Formula; Symmetry; Theory; Result
HgMg2S2Se; R3m; r²SCAN+D3(BJ)-ATM; volume of the unit cell (hexagonal axes, Z = 3) 442.2 Å³
chalcopyrite zinc silicon nitride; -; DFT (PBEsol); "unit cell volume (Z = 4) 163.7 Å³; volume per atom 10.23 Å³"
orthorhombic ZrSi3O8; Fmm2; AM05; "conventional cell volume 999.1 Å³; number of formula units Z 4"
tetragonal TiTa2Al2; P4/mbm; DFT (PBEsol); "volume of the unit cell 165.4 Å³; number of atoms in the cell 10"
rhombohedral magnesium zirconate; R3c; MS-B86bl; "volume of the conventional unit cell (hexagonal axes) 352.3 Å³; number of atoms in the cell 30; volume per atom 11.74 Å³"
monoclinic Mg5Cd24SnSe30; C2; HSEsol; "unit cell volume (Z = 2) 3338 Å³; volume per atom 27.82 Å³"
orthorhombic La2AgAuSn4; Amm2; SG4; "unit cell volume 396.8 Å³; number of formula units Z 2"
CoPtIr2Ge2Si6; Pm; DFT (PBEsol); "unit cell volume (12 atoms) 182.2 Å³; volume per atom 15.18 Å³"
Ba2GdNbO6; I4/m; r²SCAN+D3; "unit-cell volume 304.6 Å³; number of atoms in the cell 20; volume per atom 15.23 Å³"
chalcopyrite copper indium sulfide; I-42d; PET-OMAD-S (machine-learned potential); unit cell volume (16 atoms) 332.3 Å³
delafossite KCeS2; -; r²SCAN+rVV10; volume of the conventional unit cell (hexagonal axes, 12 atoms) 335.2 Å³
Ca2AlSi3; Imm2; optB88-vdW; "unit cell volume 253.9 Å³; number of formula units Z 2"
orthorhombic Ti2NbPt; Ama2; HSE06 hybrid DFT; "unit cell volume 258.6 Å³; number of formula units Z 4"
trigonal Ta6V13WS38; P-3; r2SCAN meta-GGA; "volume of the conventional unit cell (Z = 1) 1115 Å³; volume per atom 19.23 Å³"
V2GaC; R-3m; PET-MAD-S 1.6 (machine-learned potential); volume of the unit cell (hexagonal axes, Z = 3) 142.5 Å³
tetragonal HfV2N; P4/nmm; PET-OMat-S (machine-learned potential); unit cell volume (8 atoms) 103.1 Å³